Simulation summary

NiAs-type AlP by hybrid DFT (HSE06) → calculated band gap 0.00 eV [experiment: AlP (cubic, F-43m): band gap = 2.42 eV]
α-GeTe (space group R3m) by optB88-vdW → calculated band gap 0.67 eV [experiment: optical gap = 0.8 eV (crystalline, approximate absorption edge, probably Burstein-shifted above the true gap)]
orthorhombic ordered Ga<sub>0.5</sub>Al<sub>0.5</sub>As (space group Pca2<sub>1</sub>) by hybrid DFT (HSE06) → calculated band gap 2.03 eV
cubic Zr<sub>3</sub>Au (space group Pm-3n), in the unit cell of Ti<sub>3</sub>Au by r2SCAN+SOC → calculated band gap 0.00 eV
tetragonal Ti<sub>2</sub>RhPt (space group P4/mmm) by hybrid DFT (HSE06) → calculated band gap 0.00 eV
hexagonal RuCo<sub>2</sub>Ni (space group P-6m2), (11-20) surface plane, slab thickness = 7.7 Å by hybrid DFT (HSE06) → calculated band gap 0.00 eV
Zr3CoNi2Ga3 (space group P-62m), on the lattice of Zr3CoNi2Al3 by DFT (PBEsol) → calculated band gap 0.00 eV
rhombohedral ordered CsI<sub>0.375</sub>Br<sub>0.625</sub> (space group R-3m) by hybrid DFT (HSE06) → calculated band gap 5.06 eV
orthorhombic RbPu<sub>2</sub>O<sub>7</sub> (space group Imma) by hybrid DFT (HSE06) → calculated band gap 2.20 eV
orthorhombic MnRu (space group Pmma) by DFT (LDA) → calculated band gap 0.00 eV
monoclinic NaUCl<sub>6</sub> (space group C2/m) by hybrid DFT (HSE06) → calculated band gap 3.69 eV
cubic Rb<sub>2</sub>SiBr<sub>6</sub> (space group Fm-3m) by hybrid DFT (HSE06) → calculated band gap 2.51 eV
tetragonal Y<sub>4</sub>ZnAl<sub>3</sub> (space group P4/mmm), (110) surface plane, slab thickness = 12.4 Å by hybrid DFT (HSE06) → calculated band gap 0.00 eV
YFe2C2 (space group I4/mmm) by DFT (r2SCAN) → calculated band gap 0.00 eV
VReSi4 (vanadium rhenium silicide) (space group C2/m) by DFT (r2SCAN) → calculated band gap 0.00 eV
monoclinic Y<sub>2</sub>Ag<sub>5</sub>F<sub>12</sub> (space group C2/m) by DFT (r2SCAN) → calculated band gap 0.70 eV